Simulation summary

intermetallic Ta<sub>6</sub>Nb<sub>5</sub>Al [Immm, #71] by r²SCAN -> resistivity times mean free path along worst axis 17.4 ×10⁻¹⁶ Ω m²
intermetallic Zr<sub>6</sub>ZnSn<sub>2</sub> [P-62m, #189] by r²SCAN -> resistivity times mean free path along worst axis 36.9 ×10⁻¹⁶ Ω m²